Simulation summary

| crystal | space group | functional | result |
|---|---|---|---|
| CeRu3B2 | P6/mmm | DFT-r2SCAN | unscreened plasma energy of free electrons 3.91 eV; least unscreened plasma energy over polarisations 3.22 eV; lowest plasmon 12.71 eV; sunlight absorbed by an opaque piece 41 %; daylight through a 10 nm film 18 %; width of hyperbolic range 0.00 eV |
| RhRu2V5 | I4/mmm | DFT-r2SCAN | unscreened plasma energy of free electrons 4.26 eV; lowest plasmon 10.55 eV; sunlight absorbed by an opaque piece 36 %; daylight through a 10 nm film 12 %; width of hyperbolic range 0.00 eV; mean interband ε2 from 800 to 2500 nm 53 |
| As3Ba2Cu | Fmmm | r2SCAN+rVV10 | unscreened plasma energy of free electrons 2.35 eV; least unscreened plasma energy over polarisations 1.29 eV; lowest plasmon 12.24 eV; sunlight absorbed by an opaque piece 59 %; daylight through a 10 nm film 35 %; width of hyperbolic range 0.00 eV |
| AgCu7 | C2/m | DFT-r2SCAN | unscreened plasma energy of free electrons 8.83 eV; least unscreened plasma energy over polarisations 8.63 eV; plasmonic quality −ε1/ε2 at 633 nm 1.4; sunlight absorbed by an opaque piece 18 %; daylight through a 10 nm film 41 %; mean interband ε2 from 800 to 2500 nm 2.0 |
| ErGe2Pt | Immm | DFT-r2SCAN | unscreened plasma energy of free electrons 3.48 eV; least unscreened plasma energy over polarisations 2.44 eV; lowest plasmon 17.36 eV; sunlight absorbed by an opaque piece 49 %; daylight through a 10 nm film 24 %; width of hyperbolic range 0.00 eV |
| Ir3Nb2Rh | Cmmm | DFT-r2SCAN | unscreened plasma energy of free electrons 4.13 eV; least unscreened plasma energy over polarisations 3.13 eV; sunlight absorbed by an opaque piece 38 %; daylight through a 10 nm film 10 %; width of hyperbolic range 0.00 eV; mean interband ε2 from 800 to 2500 nm 41 |
| Ca2Ir2Zn3Ga | Cm | DFT-r2SCAN | unscreened plasma energy of free electrons 3.71 eV; least unscreened plasma energy over polarisations 2.33 eV; lowest plasmon 13.36 eV; plasmonic quality −ε1/ε2 at 633 nm 0.43; sunlight absorbed by an opaque piece 38 %; daylight through a 10 nm film 24 % |
| AlCoNi2 | I4/mmm | DFT-r2SCAN | unscreened plasma energy of free electrons 5.26 eV; least unscreened plasma energy over polarisations 4.82 eV; lowest plasmon 19.24 eV; plasmonic quality −ε1/ε2 at 633 nm 0.33; sunlight absorbed by an opaque piece 36 %; daylight through a 10 nm film 20 % |
| Ba3Ga2Pt2 | Immm | DFT-r2SCAN | unscreened plasma energy of free electrons 2.90 eV; least unscreened plasma energy over polarisations 1.90 eV; lowest plasmon 8.94 eV; plasmonic quality −ε1/ε2 at 633 nm 0.17; sunlight absorbed by an opaque piece 49 %; daylight through a 10 nm film 38 % |
| Au2Ca | P6/mmm | DFT-r2SCAN | unscreened plasma energy of free electrons 5.96 eV; least unscreened plasma energy over polarisations 4.82 eV; lowest plasmon 8.30 eV; plasmonic quality −ε1/ε2 at 633 nm 0.63; sunlight absorbed by an opaque piece 39 % |
| Au2Ba3Ga4 | C2/m | DFT-r2SCAN | unscreened plasma energy of free electrons 3.28 eV; least unscreened plasma energy over polarisations 1.51 eV; lowest plasmon 9.64 eV; plasmonic quality −ε1/ε2 at 633 nm 0.55; sunlight absorbed by an opaque piece 45 %; daylight through a 10 nm film 44 % |
| Sc4Pd2ZnIn | R-3m | DFT-r2SCAN | unscreened plasma energy of free electrons 4.78 eV; lowest plasmon 12.82 eV; sunlight absorbed by an opaque piece 46 %; daylight through a 10 nm film 46 %; width of hyperbolic range 0.00 eV; mean interband ε2 from 800 to 2500 nm 11 |
| AuSbTe2 | R-3m | r2SCAN+rVV10 | unscreened plasma energy of free electrons 6.58 eV; least unscreened plasma energy over polarisations 6.49 eV; lowest plasmon 16.10 eV; plasmonic quality −ε1/ε2 at 633 nm 1.1; sunlight absorbed by an opaque piece 21 %; daylight through a 10 nm film 11 % |
| Mg6Pd2Au | P42/mnm | DFT-r2SCAN | unscreened plasma energy of free electrons 5.34 eV; least unscreened plasma energy over polarisations 5.09 eV; lowest plasmon 9.40 eV; plasmonic quality −ε1/ε2 at 633 nm 1.4; sunlight absorbed by an opaque piece 21 %; daylight through a 10 nm film 33 % |
| ordered Mg0.8Zn0.2In | P4/mmm | DFT-r2SCAN | unscreened plasma energy of free electrons 8.25 eV; least unscreened plasma energy over polarisations 6.90 eV; lowest plasmon 11.49 eV; plasmonic quality −ε1/ε2 at 633 nm 1.4; sunlight absorbed by an opaque piece 14 %; daylight through a 10 nm film 13 % |
| Ba3Ga3Sr | P6_3/mmc | DFT-r2SCAN | unscreened plasma energy of free electrons 1.97 eV; lowest plasmon 9.43 eV; sunlight absorbed by an opaque piece 50 %; daylight through a 10 nm film 26 %; width of hyperbolic range 0.00 eV; mean interband ε2 from 800 to 2500 nm 19 |
| Bi6PdPt | R-3 | r2SCAN+rVV10 | unscreened plasma energy of free electrons 4.99 eV; least unscreened plasma energy over polarisations 4.69 eV; lowest plasmon 15.42 eV; plasmonic quality −ε1/ε2 at 633 nm 0.93; sunlight absorbed by an opaque piece 25 %; daylight through a 10 nm film 19 % |
| Sc4Rh2PdCu | R-3m | DFT-r2SCAN | unscreened plasma energy of free electrons 4.93 eV; lowest plasmon 12.13 eV; plasmonic quality −ε1/ε2 at 633 nm 0.39; sunlight absorbed by an opaque piece 39 %; daylight through a 10 nm film 47 %; width of hyperbolic range 0.00 eV |
| Ti5SiB2 | I4/mcm | DFT-r2SCAN | unscreened plasma energy of free electrons 2.40 eV; lowest plasmon 18.99 eV; sunlight absorbed by an opaque piece 47 %; daylight through a 10 nm film 25 %; width of hyperbolic range 0.00 eV; mean interband ε2 from 800 to 2500 nm 31 |
| Ho5Tl3 | I4/mcm | DFT-r2SCAN | unscreened plasma energy of free electrons 1.37 eV; least unscreened plasma energy over polarisations 1.30 eV; lowest plasmon 11.51 eV; plasmonic quality −ε1/ε2 at 633 nm 0.34; sunlight absorbed by an opaque piece 47 %; daylight through a 10 nm film 44 % |
| Bi4PdPt | P2_1/c | r2SCAN+rVV10 | unscreened plasma energy of free electrons 3.52 eV; least unscreened plasma energy over polarisations 3.46 eV; lowest plasmon 14.30 eV; plasmonic quality −ε1/ε2 at 633 nm 0.27; sunlight absorbed by an opaque piece 33 %; daylight through a 10 nm film 14 % |
| AuMg2 | Pnma | DFT-r2SCAN | unscreened plasma energy of free electrons 7.02 eV; least unscreened plasma energy over polarisations 6.55 eV; lowest plasmon 8.56 eV; plasmonic quality −ε1/ε2 at 633 nm 1.6; sunlight absorbed by an opaque piece 18 %; daylight through a 10 nm film 28 % |
| Hf3NZn3 | Fd-3m | DFT-r2SCAN | unscreened plasma energy of free electrons 2.02 eV; lowest plasmon 16.26 eV; sunlight absorbed by an opaque piece 47 %; daylight through a 10 nm film 27 %; mean interband ε2 from 800 to 2500 nm 37 |
| AlAuY | Pnma | DFT-r2SCAN | unscreened plasma energy of free electrons 3.62 eV; least unscreened plasma energy over polarisations 2.89 eV; lowest plasmon 13.49 eV; plasmonic quality −ε1/ε2 at 633 nm 0.24; sunlight absorbed by an opaque piece 43 %; daylight through a 10 nm film 32 % |